At the r2SCAN meta-GGA level, Au2Y6N (P21/c) shows a unit cell volume of 443.9 Å³, a number of atoms in the cell of 18 and a volume per atom of 24.66 Å³.
According to HSE06 hybrid DFT, Lu4Sc2IrO12 (P1) has a unit cell volume of 234.4 Å³, a number of formula units Z of 1 and a volume per atom of 12.34 Å³.
According to HSE06 hybrid DFT, Cu2NaSbSe4 (I-42m) has a unit cell volume of 409.1 Å³, a number of atoms in the cell of 16 and a volume per atom of 25.57 Å³.
At the DFT (PBEsol) level, Bi5Ga2In3 (R3m) shows a unit cell volume (hexagonal axes) of 1063 Å³, a number of formula units Z of 3 and a volume per atom of 35.45 Å³.